Computed values

| formula | space group | theory | remark | result |
|---|---|---|---|---|
| β1-Cu3Al | - | HSE06 | - | unit cell volume (16 atoms) 199.9 Å³; volume per atom 12.50 Å³ |
| titanium orthosilicate | P2_1/c | r2SCAN | - | unit cell volume 108.7 Å³; number of formula units Z 2 |
| RbNaPtF6 | P312 | PBEsol | - | unit cell volume 166.3 Å³; number of formula units Z 1 |
| chromium mononitride | P-6m2 | PBE | - | unit cell volume 16.11 Å³; number of atoms in the cell 2 |
| distrontium cuprate | Immm | MACE-MPA-0 (machine-learned potential) | - | unit cell volume 179.3 Å³; number of formula units Z 2; volume per atom 14.94 Å³ |
| ZrTiZnGa | F222 | PBEsol | - | unit cell volume 263.6 Å³; number of formula units Z 4 |
| strontium carbonate | C2/m | r2SCAN+D3(BJ) | - | unit cell volume 267.1 Å³; number of formula units Z 4 |
| FePtGeSi | P2_1 | MACE-MPA-0 (machine-learned potential) | - | unit cell volume 111.9 Å³; number of formula units Z 2 |
| Ge2BiSb3Te4Se4 | Cm | PET-OMAD-S (machine-learned potential) | - | unit cell volume (28 atoms) 814.0 Å³ |
| KCu2NiO6 | Cmcm | r2SCAN | - | unit cell volume (Z = 4) 539.6 Å³; volume per atom 13.49 Å³ |
| Ti5Ru4Zn | P4/mmm | PBEsol | - | unit cell volume 142.8 Å³; number of formula units Z 1 |
| Pd3Ag2Zn | Cmmm | r2SCAN | - | unit cell volume 369.4 Å³; number of atoms in the cell 24 |
| Li2BaGeO4 | P6_3cm | r2SCAN | - | unit cell volume 642.2 Å³; number of atoms in the cell 48 |
| MnRu5Co6 | Cmmm | PET-OMat-S (machine-learned potential) | - | unit cell volume 288.8 Å³; number of atoms in the cell 24 |
| TlCuF3 | I4/mcm | r2SCAN | - | unit cell volume (Z = 4) 287.8 Å³ |
| wurtzite magnesium selenide | P6_3mc | PBE | - | unit cell volume 107.6 Å³; number of atoms in the cell 4 |
| Nb2W3Co4 | P-3m1 | HSE12s | - | unit cell volume (9 atoms) 132.1 Å³ |
| CsBiCl14 | P1 | r2SCAN+rVV10 | - | unit cell volume 535.2 Å³; number of atoms in the cell 16 |
| AlGa3Se8 | P1 | rVV10 | - | unit cell volume (12 atoms) 317.2 Å³ |
| arsenic dioxide | Pnma | r2SCAN | - | unit cell volume (24 atoms) 334.8 Å³ |
| FeAlO2(OH)2 | Pm | r2SCAN+rVV10 | - | unit cell volume 61.12 Å³; number of formula units Z 1; volume per atom 7.640 Å³ |
| L10 NiPd | P4/mmm | PET-OMat-S (machine-learned potential) | - | unit cell volume 26.35 Å³; number of formula units Z 1 |
| K4H4TeS3 | P1 | MACE-MPA-0+D3(BJ) (machine-learned potential) | doubtful | unit cell volume (Z = 1) 279.2 Å³ |
| Sc4ZrO | C2/c | r2SCAN+rVV10 | - | unit cell volume 472.3 Å³; number of atoms in the cell 24 |
| CaIr4Zn2Ge2 | Immm | r2SCAN | - | unit cell volume (Z = 2) 292.1 Å³ |
| AlB7N8 | P-6m2 | r2SCAN+D3(BJ) | - | unit cell volume (Z = 1) 157.3 Å³; volume per atom 9.829 Å³ |
| Sr2Au3AlGe4 | P-4m2 | SevenNet-0 (machine-learned potential) | - | unit cell volume 220.1 Å³; number of atoms in the cell 10 |
| AlBiSe2 | C2/c | HSE06 | - | unit cell volume (Z = 4) 399.5 Å³ |
| SrAu2AgAl2 | C2/m | vdW-DF2 | - | unit cell volume 279.2 Å³; number of formula units Z 2; volume per atom 23.27 Å³ |
| Na4CeY3Se8 | R-3m | r2SCAN+rVV10 | - | unit cell volume (hexagonal axes, Z = 3) 1235 Å³; volume per atom 25.72 Å³ |
| 2H-CuInO2 | P63/mmc | PBE | - | unit cell volume 113.7 Å³; number of formula units Z 2 |
| Ni4Al3In5 | P-43m | MACE-MPA-0 (machine-learned potential) | - | unit cell volume 220.6 Å³; number of formula units Z 1; volume per atom 18.38 Å³ |